r2SCAN gives ScMg in P4/nmm a number of electrons outside the atoms per formula unit of 0.28.

r2SCAN gives Ba3Si2N4 in Imma a number of electrons outside the atoms per formula unit of 0.12.

r2SCAN predicts that Sc3Zr2Si3 in P63/mcm has a number of electrons outside the atoms per formula unit of 0.29.

r2SCAN predicts that Ba5In2Bi in I4/mcm has a number of electrons outside the atoms per formula unit of 0.08.